Calculated properties

At the r²SCAN level, tetragonal SiSnTe2Zr2 (space group P-4m2) shows an E_form of -0.80 eV per atom.

At the r²SCAN level, RuRhP (space group Pnma) shows an unscreened intraband plasma energy of 2.06 eV, a lowest bare plasma energy over all polarisations of 1.91 eV, a lowest volume plasmon energy Ep of 23.40 eV, an absorptance averaged over the solar spectrum in the opaque limit of 44 %, a daylight transmission at 10 nm thickness of 24 % and a spectral width of the hyperbolic regime of 0.00 eV.

According to r2SCAN+rVV10, Hf0.77Si0.09Zr0.09Ta0.05O2.02 glass (remark: a learned potential made the glass) has a density of 8.65 g/cm³.

According to r2SCAN with HSE06 band edges, F at the O position in cubic Al6Cd4MoO16 (space group I-43m) (Wyckoff position 8c at (0.11, 0.11, 0.11), growth conditions giving the defect its lowest formation energy) has an E_form (EF at midgap) of -0.11 eV.

At the r²SCAN level, kesterite CZGS (space group I-4) (+2% isotropic strain within the (100) plane) shows a lowest optical-branch frequency at the BZ center (negative for an imaginary mode) of 81.07 1/cm.

At the r2SCAN+rVV10 with HSE06 band edges level, interstitial Nb in cubic Ag3NbS4 (space group P-43m) (remark: further charges may be stable) shows a no. of unpaired e⁻ (charge +2) of 1, a no. of unpaired e⁻ (charge +1) of 2 and a no. of unpaired e⁻ (charge 0) of 3.

At the r²SCAN level, tetragonal Ba3N6Np2 (space group I4/mmm) shows a theoretical energy gap of 0.00 eV.

At the r²SCAN level, monoclinic Co4LuY3 (space group Cm) (under an applied pressure of 7.5 GPa) shows a lowest optical-branch frequency at the BZ center (negative for an imaginary mode) of 91.33 1/cm.

At the r²SCAN level, AgZnAl (space group P3m1) shows a B/G of 2.88, a longitudinal wave velocity of 4.54 km s⁻¹, a transverse speed of sound of 2.21 km s⁻¹, a mean sound speed of 2.48 km s⁻¹, a θD of 295 K and a κL,min of 0.79 W/m·K.

According to r2SCAN+rVV10 shifted to the HSE06 gap, tetragonal AgF4O2Re (space group P-42_1m) has a direct optical absorption onset E_onset at 1 μm⁻¹ of 3.77 eV, a theoretical energy difference ΔE (absorption onset minus band gap) of 0.37 eV, a direct optical absorption onset E_onset at 10 μm⁻¹ of 4.26 eV, a direct absorption coefficient at 589 nm of 0.00 per μm and a limiting efficiency of a 0.5-micrometre-thick solar cell based on the direct absorption spectrum of 0.8 %.

At the r²SCAN level, tetragonal Ga2IrLaRu (space group I-4m2) shows an imaginary part of the dielectric constant due to interband transitions at 0.5 eV of 60, an imaginary part of the dielectric constant due to interband transitions at 0.75 eV of 55, an imaginary part of the dielectric constant due to interband transitions at 1 eV of 32, an imaginary part of the dielectric constant due to interband transitions at 1.25 eV of 30, an imaginary part of the dielectric constant due to interband transitions at 1.5 eV of 29 and an imaginary part of the dielectric constant due to interband transitions at 2 eV of 21.

According to r2SCAN with HSE06 band edges, C at the N position in monoclinic Al3InN4 (space group Cm) (Wyckoff 2a, (x, y, z) = (0.69, 0, 0.69), μi fixed by the compound's decomposition products) has an E_form (EF at midgap) of 3.77 eV.

According to r²SCAN, trigonal CdH6Sr2 (space group P-3m1) has a lowest optical-branch frequency at the BZ center (negative for an imaginary mode) of -313.2 1/cm.

According to r²SCAN, cubic HfRu2Ta (space group Fm-3m) has a mean atomic volume of 16.2 Å³ per atom.

At the r²SCAN level, FrLi2H3 (space group Cmcm) shows a mean atoms-in-molecules (AIM) charge on Fr of 0.80 e, a mean atoms-in-molecules (AIM) charge on Li of 0.86 e and a mean atoms-in-molecules (AIM) charge on H of -0.84 e.

At the HSE06 with spin–orbit coupling level, hole transport in tetragonal As2BiO8Y (space group I-4m2) shows a Seebeck coefficient α for a doping density of 1e+18/cm³ at 600 K of 654 μV/K, a Seebeck coefficient α for a doping density of 1e+19/cm³ at 600 K of 456 μV/K, a Seebeck coefficient α for a doping density of 1e+20/cm³ at 600 K of 260 μV/K and a Seebeck coefficient α for a doping density of 1e+21/cm³ at 600 K of 83 μV/K.

At the r2SCAN+rVV10 level, orthorhombic KO4Tl2V (space group Pmn2_1) shows an average atomic basin volume of potassium from Bader analysis of 19.8 Å^3, an average atomic basin volume of thallium from Bader analysis of 33.2 Å^3, an average atomic basin volume of vanadium from Bader analysis of 7.7 Å^3 and an average atomic basin volume of oxygen from Bader analysis of 17.0 Å^3.

According to r²SCAN, La3TiP5 (space group P63/mcm) has a density of 5.31 g/cm³, an energy relative to competing phases of 89 meV per atom, an E_coh of 5.15 eV per atom and an electronic density of states at the Fermi level N(EF) of 0.24 per eV per atom.

Measurements on CrN (B1, Fm-3m) find a density of 6.1 g/cm³ (X-ray density). At the GGA-PBEsol level, tetragonal CrN (chromium mononitride) (space group I4/mmm) shows a lattice parameter along the a axis of 2.888 Å, a lattice parameter c of 4.064 Å, a density of 6.470 g/cm³ and a mean nearest-neighbour (NN) spacing of 2.032 Å.

At the r²SCAN level, tetragonal BeS3Si (space group I-42d) shows a density of 2.44 g/cm³ and an E_coh of 4.35 eV per atom.

At the r²SCAN level, orthorhombic Ba2InSe5Y (space group Cmc2_1) shows a highest principal lattice thermal conductivity (LTC) at 300 K from an r2SCAN phonon BTE calculation of 2.60 W/m·K.

According to r²SCAN, monoclinic Ag2Al (space group C2/c) has a mean atomic volume of 16.5 Å³ per atom.

At the r2SCAN+SOC level, Cd at the Ga position (14-fold site) in rhombohedral Ga4PtRu3 (space group R-3m) (substituted fraction x = 1/16) shows a D(E) averaged from about 0.4 eV below to about 0.4 eV above EF of 0.394 states/eV per atom.

At the r2SCAN+rVV10 with HSE06 band edges level, Bi(0001) in contact with ZrO2(110) (polar orthorhombic hafnia type) shows an n-type barrier height of 2.42 eV.

At the r2SCAN+U level, the (101) surface of orthorhombic BCrO4Pb (space group Pnma) (outermost layer B, subsurface Pb) shows a theoretical Eg,surf of 1.80 eV.

At the rev-vdW-DF2 level, tetragonal Bi4O12Sn3 (space group I4/mmm) shows an E_form of -1.47 eV per atom.

At the r2SCAN+U+rVV10 level, rhombohedral CsWBr6 (cesium hexabromotungstate(V)) (space group R3m) shows a B/G of 3.92, a longitudinal wave velocity of 1.82 km s⁻¹, a transverse speed of sound of 0.79 km s⁻¹, a mean sound speed of 0.90 km s⁻¹, a θD of 80 K and a κL,min of 0.17 W/m·K.

According to r²SCAN, tetragonal FH3K4 (space group I4/mmm) (under an applied pressure of 6 GPa) has a mean atomic volume of 17.2 Å³ per atom.

In the lab, unstrained ZnTiO3 (R-3) shows a band gap of 3.06 eV. According to TM, ilmenite-type zinc metatitanate ((0001) biaxial strain, ε∥ = +3%, ε⊥ = 0) has a theoretical energy gap of 3.20 eV.

At the r²SCAN level, zircon-type ZrSiO4 shows a fixed-lattice el-ph contribution to dE_g/dT at 300 K of -0.54 meV/K, a zero-point vibrational correction to the bandgap without lattice expansion of -630 meV and a vibrational correction to the static bandgap at 300 K without lattice expansion of -703 meV.

According to r²SCAN, orthorhombic Ga4Mg3Y2 (space group Cmce) has an electric field gradient Vzz at Y of 6.55 ×10²¹ V/m² and a quadrupole asymmetry parameter for yttrium of 0.22.

At the r²SCAN level, tetragonal CrIn5Mg (space group P4/mmm) shows an E_form of 0.02 eV per atom.